First-principles data

mTASK predicts that CrB-type tantalum monoboride (uniaxial [001] strain of +1.5%) has an electronic density of states near the Fermi level (within about 0.2 eV) of 0.181 states/eV per atom and a mean Fermi velocity ⟨vF⟩ of 7.227 10⁵ m/s. N12 gives a (100) slab of Mg2Zn2Al (space group P4/mbm) (film 16.5 angstroms in thickness) an electronic density of states near the Fermi level (within about 0.2 eV) of 0.426 states/eV per atom. HISS+SOC predicts that HfGe (space group P6_3/mmc) has an electronic density of states near the Fermi level (within about 0.2 eV) of 0.056 states/eV per atom. r2SCAN predicts that NbNi2Si2 (space group I4/mmm) has an electronic density of states near the Fermi level (within about 0.2 eV) of 0.536 states/eV per atom.